1. Li2CaSnS4 (Pmn2_1): DFT-PBEsol maximum longitudinal piezoelectric stress coefficient 0.91 C m⁻², highest longitudinal piezoelectric charge constant 65.7 pC/N, highest longitudinal piezoelectric g constant 415.5 mV m/N, highest piezoelectric charge constant in shear 75.0 pC/N, d_h 15.4 pC/N, highest piezoelectric coupling k² for thickness-longitudinal vibration 21.5 %
2. BaAlO(BO3) (P3): DFT-PBEsol maximum longitudinal piezoelectric stress coefficient 1.59 C m⁻², highest longitudinal piezoelectric charge constant 52.4 pC/N, highest longitudinal piezoelectric g constant 331.2 mV m/N, highest piezoelectric charge constant in shear 48.3 pC/N, d_h 39.9 pC/N, highest piezoelectric coupling k² for thickness-longitudinal vibration 45.5 %
3. CeZr2O6 (Pca2_1): DFT-PBEsol maximum longitudinal piezoelectric stress coefficient 1.11 C m⁻², highest longitudinal piezoelectric charge constant 4.0 pC/N, highest longitudinal piezoelectric g constant 16.4 mV m/N, highest piezoelectric charge constant in shear 8.8 pC/N, d_h 6.7 pC/N, highest piezoelectric coupling k² for thickness-longitudinal vibration 1.8 %